First-principles data

Q: What does DFT-PBEsol give for Cd5SSeTe3 [R3m]?
A: The volume of the conventional unit cell (hexagonal axes) is 930.4 Å³ and the number of atoms in the cell is 30.

Q: What does r²SCAN+D4 give for NiPdP$_{4}$ [No. 2]?
A: The volume of the conventional unit cell is 93.42 Å³ and the number of formula units Z is 1.

Q: What does DFT-r2SCAN give for Pd$_{7}$Pt$_{5}$ [No. 8]?
A: The volume of the conventional unit cell is 361.7 Å³ and the number of atoms in the cell is 24.

Task: estimate the B3LYP result for BaNd$_{2}$Ti$_{3}$O$_{10}$ [No. 11] (remark: it relaxed far from the starting structure).
Answer: volume of the conventional unit cell (Z = 4) 864.0 Å³

Task: estimate the PET-OMat-S (machine-learned potential) result for MnFeNi6 [P4/mmm].
Answer: volume of the conventional unit cell 89.21 Å³, number of formula units Z 1 and volume per atom 11.15 Å³

Q: What does DFT-HSE06 give for SrCuSi$_{2}$ [No. 63]?
A: The volume of the conventional unit cell (Z = 4) is 307.0 Å³.

Task: estimate the DFT-PBEsol result for Mg4RhCd2Ag [R-3m].
Answer: volume of the conventional unit cell (hexagonal axes, 24 atoms) 427.9 Å³

Q: What does r²SCAN+SOC give for Sc$_{2}$TaC$_{2}$ [No. 15]?
A: The volume of the conventional unit cell (20 atoms) is 290.9 Å³.